Within r2SCAN+U, La3CoO6 [Cmc21, no. 36] is found to have a phonon free energy Fph(50 K) of 52 meV per atom, a phonon free energy Fph(100 K) of 50 meV per atom, a phonon free energy Fph(200 K) of 37 meV per atom, a phonon free energy Fph(298 K) of 17 meV per atom, a phonon free energy Fph(600 K) of -86 meV per atom and a phonon free energy Fph(1000 K) of -280 meV per atom.
Within r2SCAN+rVV10, C5H8LiNO4 [P1, no. 1] is found to have an electron effective mass me* at 29° to [11−1] of 3.9 m_0, an electron effective mass me* at 18° to [1−10] of 6.1 m_0 and a conduction-band effective mass at 22° from the normal to the (001) plane of 22 m_0.
Within optB88-vdW, Cr2Ir [Cmcm, no. 63] (under +3.38% shear between [100] and [010]) is found to have a density of states N(E) averaged over approximately EF ± 0.2 eV of 1.246 states/eV per atom, an energy difference ΔE with respect to the unstrained lattice of 5.917 meV per atom and a τ_shear of 4.328 GPa.
Within r2SCAN with HSE06 band edges, Ge vacancy in yavapaiite-type BaGe(PO4)2 [C2/m] is found to have a ZPL energy for electron capture by the -3 charge state of 2.25 eV, a relaxation energy E_rel (electron capture, initial charge -3) of 1.45 eV, a mean phonon energy Eph for capture of an electron by the -3 charge state of 108 meV, a lower bound on the Huang–Rhys factor S for electron capture in charge state -3 of 13.3 and a classical ΔEb for nonradiative electron capture at charge -3 of 0.11 eV.